DFT results

Within DFT (r2SCAN), Ti6FeSb2 in P-62m is found to have an enthalpy of formation of -0.4 eV/atom.

A gallium vacancy defect in monoclinic Y$_4$Ga$_2$O$_9$ in P2$_1$/c (Wyckoff 4e, fractional coordinates (0.09, 0.67, 0.39), defect formation energy minimized over allowed chemical potentials) was studied in r²SCAN with HSE06 band edges (remark: further charges may be stable), where its formation energy E$_f$ of the defect with charge -3 for a Fermi level at the top of the valence band equals 11.02 eV.

A boron–boron defect pair (B$_{Mg}$–B$_{Mg}$) in MgO was studied in hybrid DFT (HSE06), where its binding energy (energy cost of separating the pair) for E$_F$ at the VBM equals 0.73 eV, its binding energy (energy cost of separating the pair) for E$_F$ at midgap equals 0.73 eV and its binding energy (energy cost of separating the pair) for neutral pair from neutral constituents equals 4.67 eV.

Within DFT (r2SCAN), tetragonal Hf$_2$TaFe in P4/mmm is found to have an optical reflectivity R at 450 nm of 47 %, an optical reflectivity R at 550 nm of 54 %, an optical reflectivity R at 633 nm of 58 % and an optical reflectivity R at 650 nm of 59 %.